DFT results

| formula | symmetry | functional | result |
|---|---|---|---|
| orthorhombic Zn2Yb | #74 | DFT (r2SCAN) | cell volume 235.2 Å³; number of formula units Z 4 |
| rhombohedral Ga2TeSe | #160 | PBE+D3(BJ) | cell volume (hexagonal axes, 12 atoms) 327.2 Å³ |
| triclinic C16H15N3O4 | #2 | r²SCAN+rVV10 | cell volume 674.9 Å³; number of formula units Z 2 |
| B2 nickel monoaluminide | #221 | DFT (PBE) | cell volume 24.18 Å³; number of formula units Z 1 |
| orthorhombic Pd7Nb | #69 | DFT (r2SCAN) | cell volume 484.0 Å³; number of atoms in the cell 32 |
| orthorhombic CdLuCsTe3 | #63 | r²SCAN+rVV10 | cell volume 865.9 Å³; number of formula units Z 4 |
| tetragonal Zn4Ru | #87 | DFT (r2SCAN) | cell volume (Z = 2) 136.3 Å³; volume per atom 13.63 Å³ |
| trigonal V3BrCl5 | #157 | DFT (r2SCAN) | cell volume (Z = 1) 210.2 Å³ |
| Hg2Cd2ZnTe5 | I-4m2 | HSE06+D3 | cell volume (20 atoms) 645.4 Å³ |
| hexagonal Ba3IrC3N3 | #176 | hybrid DFT (HSE06) | cell volume (Z = 2) 428.6 Å³; volume per atom 21.43 Å³ |
| rhombohedral AlCuPI | #160 | HSE06+D3 | cell volume (hexagonal axes) 272.4 Å³; number of formula units Z 3 |
| tetragonal CuZrMg | #129 | hybrid DFT (HSE06) | cell volume 113.7 Å³; number of atoms in the cell 6 |
| CsCe2Se5 | Cmcm | r²SCAN+rVV10 | cell volume (Z = 4) 1021 Å³ |
| cubic SnMg7 | #225 | DFT (PBEsol) | cell volume 720.9 Å³; number of formula units Z 4 |
| orthorhombic Mg3TeSe2 | #71 | r²SCAN+rVV10 | cell volume 266.5 Å³; number of formula units Z 2 |
| rock-salt scandium(III) nitride | - | BLYP | cell volume 94.93 Å³; number of atoms in the cell 8; volume per atom 11.87 Å³ |